First-principles data

r2SCAN+U predicts that lithium lutetium manganese oxide (LiLuMnO3) (Cmcm) has a convex hull distance ΔE_hull of 336 meV per atom and a crystallographic density D_x of 5.46 g cm⁻³.
DD-RSH-CAM predicts that In substituting for Cd in stannite Ag2CdSnS4 has a trap level E_t − E_v (+/0) of 1.72 eV and a trap depth E_c − E_t (+/0) of 0.02 eV.
r2SCAN shifted to the HSE06 gap gives potassium barium neptunium oxide (K2BaNpO5) (Immm) a n(0) of 1.84, a high-frequency relative permittivity of 3.38, a n(589 nm) of 1.87, a zero-frequency electronic birefringence Δn(0) of 0.060, a birefringence at a wavelength of 589 nm of 0.062 and an Abbe number V_d of 35.
r2SCAN with HSE06 band edges predicts that Ca substituting for Na in sodium silver oxide (Na3AgO2) (Ibam) (site 4a at 0 0 0.25, in the growth that favours it most) (remark: further charges may be stable) has a ΔE_f(q = 0) with the Fermi energy at the VBM of 2.38 eV.
r2SCAN+rVV10 predicts that Rh(001) on YF3(010) (β-YF3 structure) (remark: this method failed a lab check: a work of adhesion's change between two substrates) has a W_sep of 0.57 J/m2, a work of adhesion (limited to the metal's work of cohesion) of 0.57 J/m2 and a Young contact angle θ_Y of 145 °.
r²SCAN gives Y5NS4 (I4/mmm) an Y 4d partial density of states at the Fermi level per eV per Y atom of 0.55, a N 2p partial density of states at the Fermi level per eV per N atom of 0.059 and a S 3p partial density of states at the Fermi level per eV per S atom of 0.070.
vdW-DF-C09 gives cubic CsPbCl3 (+0.5% biaxial strain in the (001) plane) an energy relative to the unstrained structure of 0.396 meV per atom and a mean in-plane stress (negative in compression) of 0.352 GPa.
MACE-MPA-0+D3(BJ) (machine-learned potential) gives In2Ga2TeS5 (Cm) an isotropic shear modulus μ (Hill approximation) of 18.27 GPa, a Hill-averaged Young's modulus of 46.55 GPa, a frequency of the highest optical mode at Γ in the computed cell of 359.3 1/cm, a ΔH_mix relative to InGaS3 (Cmc21) and InGaTe3 (Cmc21) of 26.76 meV per atom and a Voigt-Reuss-Hill Poisson ratio ν_VRH of 0.274.